Calculated properties

| Crystal | Space group | Method | Remark | Result |
|---|---|---|---|---|
| MgCdSn2O6 | R3 | hybrid DFT (HSE06) | - | unit-cell volume (hexagonal axes) 361.5 Å³; number of formula units Z 3 |
| MgSn5O6 | Pm | MACE-MPA-0+D3(BJ) (machine-learned potential) | - | unit-cell volume 217.1 Å³; number of formula units Z 1; volume per atom 18.09 Å³ |
| Li8SnPbO8 | Amm2 | DFT (r2SCAN) | - | unit-cell volume (36 atoms) 381.6 Å³ |
| PtCu3 | R-3m | DFT (r2SCAN) | - | unit-cell volume (hexagonal axes) 152.4 Å³; number of formula units Z 3; volume per atom 12.70 Å³ |
| CdZnAlIn3O8 | R3m | hybrid DFT (HSE06) | - | unit-cell volume (hexagonal axes) 522.5 Å³; number of atoms in the cell 42; volume per atom 12.44 Å³ |
| anti-Ruddlesden-Popper Ca4P2O | - | r2SCAN+rVV10 | - | unit-cell volume 299.8 Å³; number of formula units Z 2; volume per atom 21.42 Å³ |
| BaK2SnS2Se2 | C2 | PET-OMAD-S (machine-learned potential) | - | unit-cell volume (Z = 2) 530.3 Å³ |
| TiSOCl6 | P-1 | PET-OMAD-S+D3(BJ) (machine-learned potential) | - | unit-cell volume 407.4 Å³; number of atoms in the cell 18 |
| KCuMoS4 | P4/n | DFT (r2SCAN) | - | unit-cell volume 363.9 Å³; number of formula units Z 2; volume per atom 25.99 Å³ |
| Zr2Co2NiPd | C2/m | SevenNet-0 (machine-learned potential) | - | unit-cell volume 176.6 Å³; number of atoms in the cell 12 |
| PbZr3O2 | C2/m | DFT (r2SCAN) | - | unit-cell volume (24 atoms) 407.3 Å³; volume per atom 16.97 Å³ |
| MoAlO2 | R-3m | PET-OMAD-S (machine-learned potential) | - | unit-cell volume (hexagonal axes) 129.9 Å³; number of atoms in the cell 12 |
| Fe2BeB2 | Cmmm | DFT (r2SCAN) | - | unit-cell volume 80.70 Å³; number of formula units Z 2 |
| Rb2LuBr4Cl | Cmcm | DFT (PBE) | - | unit-cell volume 1282 Å³; number of formula units Z 4 |
| FeB-type titanium monoboride | - | BEEF-vdW | - | unit-cell volume 84.95 Å³; number of formula units Z 4 |
| Mo15Ru | Pm-3m | PET-OMat-S (machine-learned potential) | - | unit-cell volume (Z = 1) 250.9 Å³ |
| Cu3Si (tricopper silicide) | Pmmn | DFT (r2SCAN) | - | unit-cell volume (8 atoms) 93.12 Å³ |
| Li2AuInCl6 | R3 | DFT (r2SCAN) | - | unit-cell volume (hexagonal axes, 30 atoms) 662.0 Å³ |
| PdCoNi2 | F-43m | SevenNet-l3i5 (machine-learned potential) | - | unit-cell volume (16 atoms) 193.7 Å³; volume per atom 12.11 Å³ |
| CdZn3O4 | Amm2 | DFT (PBE) | - | unit-cell volume 215.8 Å³; number of formula units Z 2; volume per atom 13.48 Å³ |
| ordered HgSe0.5Te0.5 | Pmc2_1 | DFT (PBEsol) | - | unit-cell volume (8 atoms) 253.7 Å³ |
| CoOF | P41212 | DFT (r2SCAN) | not the ground state | unit-cell volume (12 atoms) 116.3 Å³ |
| Ni2Cu2Al | I4/mmm | PET-OMat-S (machine-learned potential) | - | unit-cell volume (10 atoms) 116.4 Å³ |
| NbWPd | P4/nmm | DFT (r2SCAN) | - | unit-cell volume 97.44 Å³; number of formula units Z 2 |